Computed values

According to r2SCAN+rVV10, KTaCl₆ [#15] has a ΔE_hull of 0.0 meV per atom, a cohesive energy of 4.01 eV per atom, a crystal density of 3.46 g/cc and a SOC-corrected formation energy of -1.864 eV per atom.

According to r2SCAN+rVV10, Rb₃NdTb₂Se₆ [#12] (remark: 4f levels left out) has a ΔE_hull of 2 meV per atom and a crystal density of 5.34 g/cc.